Calculated properties

Compound  Space group  System  Functional  Remark  Result
MgBe2S3  Cc  Ho on Mg's site  r2SCAN with HSE06 band edges  further charges may be stable  number of unpaired spins in the +1 charge state (4f electrons not counted) 0.00; number of unpaired spins in the 0 charge state (4f electrons not counted) 1
Hf3O3N2  Cm  N vacancy, site 2a at 0.16 0 0.51  HSE  further charges may be stable  (-/0) thermodynamic transition level above the valence band edge 4.02 eV; (-/0) thermodynamic transition level below the conduction band edge 0.41 eV; (2-/-) thermodynamic transition level above the valence band edge 4.33 eV; (2-/-) thermodynamic transition level below the conduction band edge 0.10 eV
C₁₆H₁₂CoN₆S₂  C2/c  -  r2SCAN+rVV10  -  average volume per atom 11.1 A^3/atom
Mg4Pd7Si6  Im-3m  -  r²SCAN  -  electric field gradient Vzz at Mg 2.45 ×10²¹ V/m²; EFG asymmetry parameter η at the Mg site 0.00; Mg NQCC (absolute value) 11.8 MHz; highest-frequency Mg NQR line 3.54 MHz; electric field gradient Vzz at Si -0.15 ×10²¹ V/m²; EFG asymmetry parameter η at the Si site 0.00
Hf₂ZrS₆  C2/m  -  r2SCAN+rVV10 shifted to the HSE06 gap  -  calculated absorption onset energy minus bandgap 0.95 eV; absorption threshold for vertical transitions at α = 10 μm⁻¹ 2.80 eV; linear absorption coefficient (direct transitions, 589 nm) 0.23 per μm; ideal solar cell efficiency for a 0.5 μm thick absorber with direct absorption only 10.3 %
EuMnOTe2  C2/m  -  r²SCAN  -  absolute local spin moment on Eu including SOC 6.42 Bohr magnetons; absolute local spin moment on Te including SOC 0.14 Bohr magnetons; total spin magnetic moment with spin-orbit coupling 10.16 μB per formula unit
LiTiRhSn  F4̄3m  -  PET-OMat-S (machine-learned potential)  -  formation energy -0.67 eV per atom
V8Ga4CN3  P-3m1  -  r²SCAN  -  distance between the nearest vanadium and carbon atoms 2.00 Å; distance between the nearest vanadium and nitrogen atoms 2.00 Å; distance between the nearest vanadium and gallium atoms 2.68 Å
RhPd₄Pt₅  P4/mmm  -  r²SCAN  -  density of states at the Fermi energy 1.46 per eV per atom
La₂MnRh₃Ge₄  P4̄m2  -  r²SCAN  -  average La Bader charge 1.58 e; average Mn Bader charge 0.55 e; average Rh Bader charge -0.91 e; average Ge Bader charge -0.24 e
Rb2CuAuS2  C2/m  -  r2SCAN+rVV10  -  n-type DOS effective mass 0.68 m₀; 300 K effective density of conduction-band states NC 1.4e+19 cm^-3; energy distance from the lowest conduction band to the next 0.31 eV; valence-band hole effective mass 0.51 m₀; hole DOS mass mdh 2.7 m₀; NV (300 K) 1.1e+20 cm^-3
amorphous Ge₁₆Sb₁₆Se₆₈  -  -  r2SCAN+rVV10  a learned potential made the glass; its conductivities tend to be high  Cahill–Pohl κ_min at 300 K 0.25 W m⁻¹ K⁻¹; high-temperature amorphous limit of thermal conductivity (Cahill–Pohl) 0.25 W m⁻¹ K⁻¹; speed of sound (longitudinal) 2.13 km/s; transverse speed of sound 1.16 km/s
SrCu₂Al₂  P4/nmm  -  r²SCAN  -  distance between the nearest copper and aluminum atoms 2.46 Å; distance between the nearest strontium and copper atoms 3.30 Å
K2Co(HPO3)2·2H2O  C2/m  -  r2SCAN+U  -  mean atomic spin moment of cobalt including its induced spin density 3 Bohr magnetons
Sc₄RhIr₂  R3̄m  -  r²SCAN  -  Tc with μ* = 0.10 0.00 K; Tc with μ* = 0.16 0.00 K
AgMg(SO₄)₂  C2/m  -  HSE  -  maximum absolute site-projected moment within Ag spheres 0.55 Bohr magnetons